formula & space group & method & hyperbolic window width [eV] & average interband ε₂ between 800 and 2500 nm \\
\hline
In2NiSr2 & #12 & r²SCAN & 0.00 & 30 \\
Ag4Ga4In & #137 & r²SCAN & 0.00 & 57 \\
Ag4Ga2Mg3 & #12 & r²SCAN & 0.00 & 47 \\
GaIr6Zn5 & #71 & r²SCAN & 0.00 & 12 \\
Al3MgPd3 & #166 & r²SCAN & 0.00 & 16 \\
Au4Ga5Y2 & #69 & r²SCAN & 0.00 & 43 \\
Ba2CuPd3Sb4 & #115 & r²SCAN & 0.00 & 26 \\
ScTaGa & P4/nmm & r²SCAN & 0.14 & 29 \\
GaRuY & #62 & r²SCAN & 0.00 & 35 \\
BaCuIn & #62 & r²SCAN & 0.00 & 37 \\
CsPdS & #12 & r2SCAN+rVV10 & 1.80 & 0.64 \\
CaGa12Pd6 & #166 & r²SCAN & 0.00 & 52 \\
InNi2Tm2 & #65 & r²SCAN & 0.00 & 34 \\
Ni2PtSn & P4/mmm & r²SCAN & 0.00 & 53 \\
LaNi4Pd & #65 & r²SCAN & 0.00 & 39 \\
BMg & #166 & r²SCAN & 0.78 & 31 \\